First-principles data

Y4Na5Si4O16F (I-4) by DFT (r2SCAN) -> B/G 2.13, longitudinal wave velocity 6.91 km/s, transverse wave speed c_T 3.72 km/s, Debye velocity 4.15 km/s, Debye temperature 539 K, minimum phonon thermal conductivity 1.5 W/(m K)
Co4LaCaP4 (P4/mmm) by DFT (r2SCAN) (remark: metallic, and in good metals electrons carry most of the heat) -> B/G 1.47, longitudinal wave velocity 5.81 km/s, transverse wave speed c_T 3.47 km/s, Debye velocity 3.84 km/s, Debye temperature 464 K, minimum phonon thermal conductivity 1.2 W/(m K)
NiNa2KO2 (P2_1/c) by DFT (r2SCAN) -> B/G 3.83, longitudinal wave velocity 4.35 km/s, transverse wave speed c_T 1.91 km/s, Debye velocity 2.16 km/s, Debye temperature 253 K, minimum phonon thermal conductivity 0.70 W/(m K)
VTaTiO6 (P4_2nm) by r²SCAN+U -> B/G 2.49, longitudinal wave velocity 7.49 km/s, transverse wave speed c_T 3.83 km/s, Debye velocity 4.29 km/s, Debye temperature 576 K, minimum phonon thermal conductivity 1.7 W/(m K)
Sr3In9Ga2 (Immm) by DFT (r2SCAN) (remark: metallic, and in good metals electrons carry most of the heat) -> B/G 2.54, longitudinal wave velocity 3.18 km/s, transverse wave speed c_T 1.62 km/s, Debye velocity 1.81 km/s, Debye temperature 179 K, minimum phonon thermal conductivity 0.40 W/(m K)
RhBi2AgO6 (R3) by DFT (r2SCAN) -> B/G 3.71, longitudinal wave velocity 4.25 km/s, transverse wave speed c_T 1.89 km/s, Debye velocity 2.13 km/s, Debye temperature 263 K, minimum phonon thermal conductivity 0.77 W/(m K)
MnSb4Se7 (C2/m) by r²SCAN+rVV10 -> B/G 1.69, longitudinal wave velocity 3.21 km/s, transverse wave speed c_T 1.85 km/s, Debye velocity 2.05 km/s, Debye temperature 205 K, minimum phonon thermal conductivity 0.43 W/(m K)
La4Hf3O12 (P-1) by DFT (r2SCAN) -> B/G 2.47, longitudinal wave velocity 5.59 km/s, transverse wave speed c_T 2.87 km/s, Debye velocity 3.21 km/s, Debye temperature 391 K, minimum phonon thermal conductivity 1.1 W/(m K)